With PBE, we obtain for the silver barium lanthanum telluride AgBaLaTe3 (Cmcm) a cell volume of 841.9 Å³ and a number of atoms in the cell of 24. With r2SCAN, we obtain for the lithium oxide LiO (P42/mnm) a unit cell volume of 76.37 Å³ and a number of atoms in the cell of 8. With r2SCAN, we obtain for FeRu6Zn intermetallic (P4/mmm) a unit-cell volume (Z = 1) of 105.6 Å³. With HISS+SOC, we obtain for La2O2BrI (P4mm) a unit cell volume of 152.5 Å³, a number of formula units Z of 1 and a volume per atom of 25.41 Å³. With PBEsol, we obtain for rhombohedral NiS a unit cell volume (hexagonal axes) of 237.4 Å³ and a number of atoms in the cell of 18. Calculations on the manganese gallium boride Mn2GaB2 (Cmmm) with PBE yield a unit-cell volume (10 atoms) of 93.35 Å³. With r2SCAN, we obtain for NbAl (Cmmm) a unit cell volume (4 atoms) of 67.28 Å³. Calculations on ordered La3In0.75Al0.25 (P4/mmm) with PET-MAD-S 1.6 (machine-learned potential) yield a cell volume V (16 atoms) of 520.6 Å³.